Calculated properties

HSE06 predicts that HfZrSnC in No. 164 has a volume of the unit cell of 140.7 Å³, a number of atoms in the cell of 8 and a volume per atom of 17.58 Å³.

PET-MAD-S 1.6 (machine-learned potential) predicts that PdSe2 in No. 205 has a volume of the unit cell of 245.8 Å³, a number of atoms in the cell of 12 and a volume per atom of 20.49 Å³.